DFT results

We ran r²SCAN shifted to the HSE06 gap on K2RuOF4 (Pbam, orthorhombic) and found that its calculated blueshift of the absorption onset from the bandgap is 0.14 eV, its photon energy hν at the 10 per micron onset of direct absorption is 2.85 eV, its absorption coefficient at 589 nm from direct transitions is 0.00 per μm and its ideal solar cell efficiency for a 0.5 μm thick absorber with direct absorption only is 6.9 %.
We ran r²SCAN shifted to the HSE06 gap on LuB12H12 (C2/c) and found that its calculated blueshift of the absorption onset from the bandgap is 0.25 eV, its photon energy hν at the 10 per micron onset of direct absorption is 2.62 eV, its absorption coefficient at 589 nm from direct transitions is 5.7 per μm and its ideal solar cell efficiency for a 0.5 μm thick absorber with direct absorption only is 23.4 %.
When LiCeBiS4 (Imma) is calculated with r²SCAN+rVV10 shifted to the HSE06 gap, the calculated blueshift of the absorption onset from the bandgap is 0.24 eV, the photon energy hν at the 10 per micron onset of direct absorption is 2.62 eV, the absorption coefficient at 589 nm from direct transitions is 5.8 per μm and the ideal solar cell efficiency for a 0.5 μm thick absorber with direct absorption only is 23.8 %.
We ran r²SCAN shifted to the HSE06 gap on RbCuRuF6 (C2/c) and found that its calculated blueshift of the absorption onset from the bandgap is 0.04 eV, its photon energy hν at the 10 per micron onset of direct absorption is 2.43 eV, its absorption coefficient at 589 nm from direct transitions is 0.00 per μm and its ideal solar cell efficiency for a 0.5 μm thick absorber with direct absorption only is 13.0 %.